Simulation summary

Crystal  Symmetry  System  Method  Work function [eV]
trigonal IrFeZnO₆(0001) surface  P3̄1c, trigonal  terminated by 3 O over FeIr  r2SCAN  7.9
orthorhombic Tl₅Ho₃(310) surface  Cmcm, orthorhombic  -  r2SCAN  3.8
rhombohedral GaAg₂PdY₄(0001) surface  R3̄m, rhombohedral  terminated by Ag over Y  r2SCAN  3.5
half-Heusler PtGdSb(111) surface  -  terminated by Sb over Pt  r2SCAN  5.0
Mn2Ni3Ga  P63/mmc  (11-20) surface  r2SCAN  4.0
orthorhombic IrTa(011) surface  Pmma, orthorhombic  -  r2SCAN  4.6
orthorhombic CuAu₃(100) surface  Pmmn, orthorhombic  d_slab = 11.6 Å  HSE12s  5.0
Sc4Ge2O  I4/mmm  (100) surface, 10.3 Å film  HSE06  3.3